DFT results

Q: What does optB88-vdW give for AgCd2InSe4 (I-42m)?
A: The unit cell volume is 476.0 Å³ and the number of formula units Z is 2.

Q: What does r²SCAN give for LiPO2F2 (P42mc)?
A: The unit cell volume is 160.3 Å³ and the number of formula units Z is 2.

Task: estimate the HSE result for MoRu₄Ni₃ (#25).
Answer: unit cell volume 100.3 Å³ and number of formula units Z 1

Q: What does r²SCAN+rVV10 give for SrYNiTe3 (C2/m)?
A: The unit cell volume (24 atoms) is 696.2 Å³ and the volume per atom is 29.01 Å³.